Simulation summary

PBEsol predicts that Rb2K2Sr3CaSb4 in Fmm2, No. 42 has a conventional cell volume (48 atoms) of 2040 Å³ and a volume per atom of 42.51 Å³.
PBEsol gives Pb3Mg3S2Se4 in Cm a conventional cell volume (24 atoms) of 708.4 Å³.
PBE gives Cr5FeAs3 in Imm2, No. 44 a conventional cell volume of 480.2 Å³ and a number of formula units Z of 4.
r2SCAN+U predicts that K4Co3FeO8 in P1, No. 1 has a conventional cell volume of 246.2 Å³, a number of formula units Z of 1 and a volume per atom of 15.39 Å³.
PET-MAD-S 1.6+D3(BJ) (machine-learned potential) gives BiSbI6 in P312, No. 149 a conventional cell volume (Z = 1) of 333.3 Å³.
PBE+D3(BJ) gives tetradymite-type Sb2SeTe2 in R-3m, No. 166 a conventional cell volume (hexagonal axes) of 445.1 Å³, a number of atoms in the cell of 15 and a volume per atom of 29.67 Å³.
PBEsol predicts that elpasolite (K2NaAlF6) has a conventional cell volume (40 atoms) of 535.0 Å³.
PET-OMAD-S (machine-learned potential) gives HfSi2GeO8 in Cmm2, No. 35 a conventional cell volume of 224.4 Å³ and a number of atoms in the cell of 24.
r2SCAN gives Ni3Ga2As in Pmn2_1, No. 31 a conventional cell volume of 318.7 Å³ and a number of formula units Z of 4.
r2SCAN predicts that BaIr2As2 in C2/c, No. 15 has a conventional cell volume of 445.4 Å³ and a number of atoms in the cell of 20.
HSE06 predicts that MgB2C2 in Pnnm, No. 58 has a conventional cell volume (Z = 2) of 91.72 Å³.
r2SCAN predicts that PtPdTl in C2/m, No. 12 has a conventional cell volume (12 atoms) of 209.0 Å³.
BEEF-vdW predicts that Na6Si3OS8 in P2_1/c, No. 14 has a conventional cell volume of 1630 Å³, a number of atoms in the cell of 72 and a volume per atom of 22.64 Å³.
SevenNet-l3i5 (machine-learned potential) gives TiCu2Ga in P4/mmm, No. 123 a conventional cell volume (Z = 1) of 55.58 Å³.
r2SCAN+rVV10 gives Tl4CuO2I2 in Ibam, No. 72 a conventional cell volume of 1013 Å³, a number of formula units Z of 4 and a volume per atom of 28.13 Å³.
PET-OMat-S+D3(BJ) (machine-learned potential) predicts that Mg2SnSiN4 in I-4, No. 82 has a conventional cell volume of 195.3 Å³, a number of atoms in the cell of 16 and a volume per atom of 12.21 Å³.
r2SCAN+rVV10 predicts that sulvanite-type Cu3TaTe4 has a conventional cell volume of 206.0 Å³ and a number of atoms in the cell of 8.
r2SCAN+SOC gives AuCu4Ag2In2 in C2/m, No. 12 a conventional cell volume of 281.2 Å³ and a number of atoms in the cell of 18.
r2SCAN gives La2ScAlO6 in P4/mmm, No. 123 a conventional cell volume of 120.3 Å³ and a number of formula units Z of 1.
PBEsol predicts that CsTi2CP in P4mm, No. 99 has a conventional cell volume of 118.8 Å³, a number of formula units Z of 1 and a volume per atom of 23.77 Å³.
PET-OMAD-S (machine-learned potential) gives ZrSiO4 in Cmmm, No. 65 a conventional cell volume (Z = 2) of 123.2 Å³ and a volume per atom of 10.27 Å³.
r2SCAN predicts that Y2Pt4Ga3Al in P-4m2, No. 115 has a conventional cell volume of 182.2 Å³ and a number of formula units Z of 1.
r2SCAN predicts that Mo3B in I-4m2, No. 119 has a conventional cell volume (160 atoms) of 2074 Å³ and a volume per atom of 12.96 Å³.
r2SCAN gives Sr2Pd3Al4Si in P-4m2 a conventional cell volume (10 atoms) of 199.8 Å³.
r2SCAN+rVV10 gives CoRu2Au in P4/mmm (remark: doubtful) a conventional cell volume of 56.93 Å³ and a number of atoms in the cell of 4.
PBE predicts that cuprite (Cu2O) has a conventional cell volume of 79.98 Å³ and a number of formula units Z of 2.
HSE06 predicts that LaAg5 in F-43m, No. 216 has a conventional cell volume of 501.4 Å³, a number of formula units Z of 4 and a volume per atom of 20.89 Å³.
PET-OMat-S (machine-learned potential) predicts that ScPS2Se2 in P1, No. 1 has a conventional cell volume of 155.6 Å³, a number of formula units Z of 1 and a volume per atom of 25.94 Å³.
r2SCAN+rVV10 predicts that KAgZnS2 in Cmme, No. 67 has a conventional cell volume of 471.0 Å³, a number of formula units Z of 4 and a volume per atom of 23.55 Å³.
HSE06 predicts that Ba3Re2O9 in R-3m has a conventional cell volume (hexagonal axes, Z = 3) of 590.9 Å³.
LDA gives PbCd3S4 in Cm, No. 8 a conventional cell volume of 395.0 Å³, a number of formula units Z of 2 and a volume per atom of 24.68 Å³.
HSEsol gives HfZrSnC in P-3m1, No. 164 a conventional cell volume of 137.7 Å³ and a number of atoms in the cell of 8.